Calculated properties

We ran r2SCAN+rVV10 on Y4PTe2Se (P2/m) and found that its bulk modulus B_0 is 76 GPa.
When La3Y3Zn3AlSn2 (Imm2) is calculated with DFT-HSE06, the calculated band gap E_g is 0.0 eV.